DFT results

r2SCAN run on ordered ZnSn0.5Si0.5As2 [I-4], temp. 300 K finished: lattice thermal conductivity along the a axis = 15 W/m·K, lattice thermal conductivity along the b axis = 15 W/m·K, LTC along the c-axis = 15 W/m·K
r2SCAN run on Eu2BrClF2 [P4mm], temp. 300 K finished: lattice contribution to the thermal conductivity = 2.1 W/m·K, isotopically pure lattice thermal conductivity = 2.1 W/m·K, lattice thermal conductivity at a grain size of 100 nm = 1.7 W/m·K, thermal diffusivity of the lattice = 1.1 mm²/s, isochoric heat capacity Cv = 1.90 MJ/(m³ K), heat-capacity-weighted anharmonic linewidth (% of frequency) = 2.7